Calculated properties

We ran HSEsol on barium lanthanum titanium oxide (BaLa4Ti4O15) (P3c1) and found that its heat of formation is -3.5 eV/atom.

We ran TM on La2PtAu (P4/mmm) and found that its heat of formation is -0.8 eV/atom.

We ran DFT (r2SCAN) on strontium platinum phosphide (SrPt6P2) (Pa-3) and found that its heat of formation is -0.7 eV/atom.

We ran DFT (r2SCAN) on Ba5Nb2O9(O2) (Cmcm) and found that its heat of formation is -3.0 eV/atom.

We ran DFT (r2SCAN) on intermetallic TaV3Mo8 (Cmmm) and found that its heat of formation is -0.1 eV/atom.

When intermetallic NbCo4Ga3 (R-3m) is calculated with DFT (r2SCAN), the heat of formation is -0.2 eV/atom.

We ran DFT (LDA) on TiReSe2Te2 (C2/m) (remark: doubtful: it includes the strain energy of another functional's geometry) and found that its heat of formation is -0.4 eV/atom.

When NbO(PO4) (Pnma) is calculated with DFT (r2SCAN), the heat of formation is -2.7 eV/atom.

We ran rSCAN on palladium platinum germanide (PdPtGe2) (Pmn2_1) (remark: doubtful: it includes the strain energy of another functional's geometry) and found that its heat of formation is -0.5 eV/atom.

When chromium arsenide (CrAs3) (Im-3) is calculated with DFT (r2SCAN), the heat of formation is -0.2 eV/atom.

When titanium niobium nitride (TiNbN) (P4/mmm) is calculated with DFT (PBEsol), the heat of formation is -1.2 eV/atom.

When lithium magnesium indium oxide (LiMg2InO4) (I-4m2) is calculated with r2SCAN+rVV10, the heat of formation is -2.5 eV/atom.